DFT results

Crystal & Space group & Theory & Result \\
\hline
Pd2InAl & P4/mmm & r2SCAN & unsigned quadrupole coupling constant (QCC) of Al 2.51 MHz; maximum aluminum nuclear quadrupole resonance (NQR) frequency 0.753 MHz \\
CaSc2Pd3 & P4/mmm & r2SCAN & unsigned quadrupole coupling constant (QCC) of Sc 4.24 MHz; maximum scandium nuclear quadrupole resonance (NQR) frequency 0.909 MHz \\
AmOS & Cmce & r2SCAN & unsigned quadrupole coupling constant (QCC) of S 41.2 MHz; maximum sulfur nuclear quadrupole resonance (NQR) frequency 20.6 MHz \\
KGdNb6Cl18 & R3 & r2SCAN+rVV10 & unsigned quadrupole coupling constant (QCC) of Gd 29.9 MHz; maximum gadolinium nuclear quadrupole resonance (NQR) frequency 14.9 MHz \\
Ba3AlN3 & P63/m & r2SCAN & unsigned quadrupole coupling constant (QCC) of Al 24.8 MHz; maximum aluminum nuclear quadrupole resonance (NQR) frequency 7.45 MHz; main component V_zz of the EFG tensor at N -1.94 ×10²¹ V/m²; nitrogen electric field gradient (EFG) asymmetry parameter 0.17; unsigned quadrupole coupling constant (QCC) of N 0.957 MHz; maximum nitrogen nuclear quadrupole resonance (NQR) frequency 0.758 MHz \\
CrTiVO6 & P42nm & r2SCAN+U & unsigned quadrupole coupling constant (QCC) of Ti 3.44 MHz; maximum titanium nuclear quadrupole resonance (NQR) frequency 0.694 MHz; main component V_zz of the EFG tensor at V 2.19 ×10²¹ V/m²; vanadium electric field gradient (EFG) asymmetry parameter 0.60; unsigned quadrupole coupling constant (QCC) of V 2.76 MHz; maximum vanadium nuclear quadrupole resonance (NQR) frequency 0.568 MHz \\
Sr2Pd2Au & Immm & r2SCAN & unsigned quadrupole coupling constant (QCC) of Pd 221 MHz; maximum palladium nuclear quadrupole resonance (NQR) frequency 63.6 MHz \\
SrGa3Al4 & P4/mmm & r2SCAN & unsigned quadrupole coupling constant (QCC) of Al 5.19 MHz; maximum aluminum nuclear quadrupole resonance (NQR) frequency 1.52 MHz \\